Calculated properties

* MgHgSi2As4 [I-4], 300 K: r²SCAN κL 3.6 W/(m·K), lattice thermal conductivity without isotope scattering 3.6 W/(m·K), lattice thermal conductivity κL for 100 nm grains 1.9 W/(m·K), lattice thermal diffusivity 2.2 mm²/s, CV 1.58 MJ/(m³ K), heat-capacity-weighted anharmonic phonon linewidth as a percentage of frequency 1.4
* A15 Mo3Ge: r²SCAN signed spin polarisation of the current (majority +, minority −) 0.00 %, minimum plasma frequency over all directions 5.77 eV, ωp (maximum over directions) 5.77 eV, ρλ product 9.5 10⁻¹⁶ Ω m², best-axis ρλ product 9.5 10⁻¹⁶ Ω m², ρλ along the worst axis 9.5 10⁻¹⁶ Ω m²
* C22H10Br2F4 [P-1]: r2SCAN+rVV10 second-order elastic constant C44 7.8 GPa, second-order elastic constant C55 4.0 GPa, second-order elastic constant C66 2.7 GPa, second-order elastic constant C14 -2.1 GPa, second-order elastic constant C15 -1.5 GPa, second-order elastic constant C16 -0.3 GPa
* Pd3Si2 [R-3m]: WC electronic DOS in a window of about ±0.2 eV centered on the Fermi energy 0.470 states/eV per atom
* CaAgZn2Ga2 [P-3m1]: r²SCAN number of 4d electrons per silver atom in filled states 9.8, centre of gravity of the occupied Ag 4d states with respect to the Fermi energy -5.32 eV, number of 3d electrons per zinc atom in filled states 10, centre of gravity of the occupied Zn 3d states with respect to the Fermi energy -7.74 eV, number of 4s electrons per gallium atom in filled states 1.6, centre of gravity of the occupied Ga 4s states with respect to the Fermi energy -6.43 eV
* HfV2Al4 [I4/mmm], fixed HfV2Ga4 cell: HSE06 lowest optical-branch frequency at the BZ center (negative for an imaginary mode) 109.5 cm-1
* zincblende mercury(II) selenide [F-43m]: r²SCAN lattice constant a 6.183 angstrom; vs observed: a = 6.069 Å (tiemannite)
* K4BeP2 [R-3m]: HSE06 maximum directional lattice thermal conductivity κ_lat at T = 300 K (BTE with HSE06 force constants) 1.32 W/(m·K)
* Y5Hf3N8 [R-3m]: r²SCAN Vzz at the Hf nucleus 4.86 ×10²¹ V/m², EFG asymmetry parameter η at the Hf site 0.45, Hf quadrupolar coupling magnitude 396 MHz, highest pure quadrupole resonance frequency of hafnium 83.2 MHz
* La4NiBi2 [I4/mmm]: r2SCAN+rVV10 interband part of Im ε(ω) at a photon energy of 3 eV 12, interband part of Im ε(ω) at a photon energy of 5 eV 9.2
* Nb8RuRh7Ge8 [F-43m]: r²SCAN calculated density 8.49 g/cm3, energy above the lowest-energy combination of other phases 31 meV per atom, cohesive energy Ec 5.89 eV atom⁻¹, DOS(EF) 0.42 per eV per atom
* YCrTeO6 [P-31c]: r²SCAN κ-weighted median phonon MFP (r2SCAN, BTE, 300 K) 51.2 nm, four-phonon (4ph) share of scattering among the phonons responsible for heat transport at 300 K from the Peierls–Boltzmann equation in r2SCAN 2.7 %
* SrMg3TiN4 [I41/a], N monovacancy (V_N), Wyck. 16f, x/a = 0.08, y/b = 0.08, z/c = 0.69: HSE06 (0/-1) defect level above the top of the valence band 2.97 eV, (0/-1) defect level below the bottom of the conduction band 0.62 eV
* CoRh3Pt2Al8 [Cm]: r²SCAN electronic DOS in a window of about ±0.4 eV centered on the Fermi energy 0.305 states/eV per atom, enthalpy of mixing ΔH_mix from the R-3m end members Co2PtAl4 and Rh2PtAl4 3.510 meV per atom
* TaVO5 [Cc]: r2SCAN+U+rVV10 theoretical band-gap energy 2.5 eV
* Cu2ZnSnSe2S2 [Fmm2]: the RPA on formation and cohesion (on r2SCAN's orbitals) (remark: from white Sn) RPA formation energy -0.55 eV atom⁻¹
* NbCo2Rh [P4/mmm]: r2SCAN with spin–orbit coupling orbital contribution to the Co magnetic moment with spins oriented along the c axis 0.056 μ_B, m_orb(Nb) for M ∥ a -0.008 μ_B, m_orb(Co) for M ∥ a 0.052 μ_B
* ScPtNiIn [I-4m2]: GGA-PBEsol atomic volume 16 Å3/atom
* Y5Sc4Ga4 [I4/m]: r²SCAN atomic volume 25 Å3/atom
* BaCa4Si3 [P4/mmm]: r²SCAN mean imaginary part of the interband dielectric function from 800 to 2500 nm 6.8
* TbZn2 [Imma]: r²SCAN second-order elastic constant C11 154 GPa, second-order elastic constant C12 35.3 GPa, second-order elastic constant C13 49.7 GPa, second-order elastic constant C22 121 GPa, second-order elastic constant C23 51.6 GPa, second-order elastic constant C33 102 GPa
* LiMg2InSe4 [Pmn21], Se monovacancy (V_Se), 4b site (0.25, 0.33, 0.12): r2SCAN+rVV10 with HSE06 band edges (remark: further charges may be stable) ZPL energy for electron capture by the +2 charge state 1.74 eV, configuration-coordinate crossing-point barrier for electron capture by the +2 charge state 0.04 eV
* cubic ScAuSn (110) deposited on rhombohedral RbNdSe2 (10-14): r2SCAN+rVV10 with HSE06 band edges (remark: 4f levels left out) VBO (ScAuSn relative to RbNdSe2) 2.16 eV, CBO (ScAuSn relative to RbNdSe2) -0.19 eV
* SrPbCdO2Br2 [Cm], 300 K: r²SCAN lattice thermal conductivity along the a axis within a single 100 nm grain 1.2 W/(m·K), b-axis lattice thermal conductivity of a single 100 nm grain 1.5 W/(m·K), phonon thermal conductivity in the c direction inside one 100 nm grain 0.79 W/(m·K)